Computed values

| crystal | method | binding energy of N2 [kJ/mol] | binding energy of CO2 [kJ/mol] | D_calc [g/cc] | largest free sphere diameter [Å] |
|---|---|---|---|---|---|
| copper bound at the boron site in silica of chabazite topology with 3 Ge | PBE-D3 | 75.1 | 38.5 | 1.93 | 3.1 |